Simulation summary

According to r²SCAN+rVV10, Sn3MgBr2Cl6 (#12) has an energy offset between the first and second valence bands of 0.45 eV.
According to r²SCAN+rVV10, C15H14F3N3O3 (#2) has an energy offset between the first and second valence bands of 0.00 eV.